Computed values

Mg-Cd compound Mg₃Cd (Pm3̄m, No. 221) by r²SCAN → unit-cell volume (4 atoms) 86.41 Å³, volume per atom 21.60 Å³
Zn₂BN₂Cl (C2/c, No. 15) by r²SCAN → unit-cell volume (Z = 4) 335.1 Å³
barium vanadium oxide BaVO₃ (I4/mmm, No. 139) by r²SCANh → unit-cell volume 245.4 Å³, number of formula units Z 4, volume per atom 12.27 Å³
WNi (P21/m) by r²SCAN → unit-cell volume (Z = 2) 52.20 Å³
thallium gold selenide TlAuSe (Cmcm, No. 63) by BEEF-vdW → unit-cell volume (12 atoms) 389.9 Å³, volume per atom 32.49 Å³
CoMn(SeO3)2 (P21/c) by r²SCAN+U → unit-cell volume 238.2 Å³, number of formula units Z 2, volume per atom 11.91 Å³
TiBiFe2O6 (R3) by PET-OMat-S (machine-learned potential) → unit-cell volume (hexagonal axes, 30 atoms) 364.6 Å³
cadmium mercury zinc sulfide Cd₂HgZnS₄ (I4̄2m, No. 121) by GGA-PBEsol → unit-cell volume (16 atoms) 374.7 Å³